Calculated properties

With r²SCAN, we obtain for orthorhombic Bi3Os2ReO11 (Pnnn) a total spin moment of 0.00 μB per formula unit. Calculations on rhombohedral CsNdCuTe3 (R3m) with optB86b-vdW (remark: 4f moments left out) yield a total spin moment of 0.00 μB per formula unit.